First-principles data

Compound	Space group	Case	Theory	Remark	Result	measured
TaWV2P4	Fmm2	-	PBEsol+DMFT	-	electronic heat capacity coefficient γ 11.248 mJ/(mol K²)	-
CaAu2Si	Cmcm	-	r²SCAN	-	energy above hull 52 meV/atom; cohesive energy 3.98 eV/atom; states at Fermi level 0.28 per eV per atom; unenhanced Sommerfeld coefficient 2.60 mJ/(mol K²); density 9.93 g/cm³; formation energy with spin-orbit coupling -0.597 eV/atom	-
La2VWN4	Pmmm	3 + 3 superlattice	PBEsol+DMFT	-	electronic heat capacity coefficient γ 7.584 mJ/(mol K²)	-
RhSi2	I4/mcm	-	PBEsol+DMFT	-	electronic heat capacity coefficient γ 2.187 mJ/(mol K²)	-
a-Si81C5N7H7 (at.%, 2.258 g/cc)	-	-	r²SCAN+rVV10	a learned potential made the glass	vibrational entropy at 300 K 2.14 k_B per atom; zero-point energy 77.9 meV/atom	-
CaNiOs2O8	Cmmm	-	r²SCAN+U	-	energy above hull 58 meV/atom; states at Fermi level 0.27 per eV per atom; unenhanced Sommerfeld coefficient 7.7 mJ/(mol K²); density 7.24 g/cm³; formation energy with spin-orbit coupling -1.568 eV/atom	-
Al3InP2As2	Pmm2	-	PBEsol	-	lowest optical phonon at the zone centre (negative if imaginary) 60.14 cm⁻¹; mean linear thermal expansion coefficient at 300 K 3.525 10⁻⁶/K; mean Grüneisen parameter at 300 K 0.495; heat capacity at constant pressure at 300 K 175.36 J/(mol K); entropy at 298.15 K 218.72 J/(mol K)	-
RhIn2	I4/mcm	-	PBEsol+DMFT	-	electronic heat capacity coefficient γ 3.678 mJ/(mol K²)	-
La5Sn	C2/m	-	r²SCAN	-	energy above hull 54 meV/atom; cohesive energy 4.14 eV/atom; states at Fermi level 1.24 per eV per atom; unenhanced Sommerfeld coefficient 17.58 mJ/(mol K²); density 6.68 g/cm³; formation energy with spin-orbit coupling -0.316 eV/atom	-
Te	Pm-3m	-	r²SCAN+rVV10	-	energy above hull 66 meV/atom; cohesive energy 2.44 eV/atom; states at Fermi level 0.54 per eV per atom; unenhanced Sommerfeld coefficient 1.27 mJ/(mol K²); density 6.64 g/cm³; formation energy with spin-orbit coupling 0.061 eV/atom	Te (P3121): cohesive energy 197 kJ/mol (heat of atomisation); Te (amorphous): density 6.015 g/cm³ (brown form, given as specific gravity), formation enthalpy 2.7 kcal/mol (298 K)
amorphous 79Al2O3·11.4Lu2O3·9.5SiO2	-	-	r²SCAN+rVV10	a learned potential made the glass	vibrational entropy at 300 K 1.73 k_B per atom; zero-point energy 88.2 meV/atom	-
Ca12P5N2	C2/m	-	r²SCAN+rVV10	-	energy above hull 79 meV/atom; cohesive energy 3.97 eV/atom; states at Fermi level 0.27 per eV per atom; unenhanced Sommerfeld coefficient 12.3 mJ/(mol K²); density 2.26 g/cm³	-
Ti3NbN	C2/m	-	r²SCAN	-	energy above hull 73 meV/atom; cohesive energy 5.86 eV/atom; states at Fermi level 0.96 per eV per atom; unenhanced Sommerfeld coefficient 11.25 mJ/(mol K²); density 5.75 g/cm³	-
SrIrSn	C2/m	-	r²SCAN	-	energy above hull 40 meV/atom; cohesive energy 4.62 eV/atom; states at Fermi level 0.36 per eV per atom; unenhanced Sommerfeld coefficient 2.52 mJ/(mol K²); density 8.35 g/cm³; formation energy with spin-orbit coupling -0.547 eV/atom	-
Ba3Se2S	C2/c	-	r²SCAN+rVV10	-	vibrational entropy (50 K) 40.8 J/(mol K); vibrational entropy (100 K) 109.8 J/(mol K); vibrational entropy (200 K) 201.6 J/(mol K); vibrational entropy (298 K) 259.2 J/(mol K); vibrational entropy (600 K) 362.4 J/(mol K); vibrational entropy (1000 K) 438.6 J/(mol K)	-
WNiPt14	P4/mmm	-	r²SCAN	-	energy above hull 21 meV/atom; cohesive energy 5.88 eV/atom; states at Fermi level 1.09 per eV per atom; unenhanced Sommerfeld coefficient 41.0 mJ/(mol K²); density 20.5 g/cm³; formation energy with spin-orbit coupling -0.109 eV/atom	-